| Formula | Space group | System | Method | Mean-field T_N from exchange constants fitted to magnetic orderings [K] | Curie-Weiss temperature from energy mapping [K] | Magnon bandwidth W from a fit to the energies of magnetic configurations [meV] | Magnon velocity vm by energy-mapping analysis [km/s] |
|---|---|---|---|---|---|---|---|
| SrLaFeMoO6 | P21/m | transition: Néel | r2SCAN+U fit to orders | 510 | -469 | 139 | 27.5 |